First-principles data

| crystal | symmetry | system | functional | density of states N(E) averaged over approximately E_F ± 0.4 eV [states/eV per atom] |
|---|---|---|---|---|
| Ti2Ni3Cu3 | R32 | neutral Ni-on-Ti antisite, 32-atom cell | LDA | 0.596 |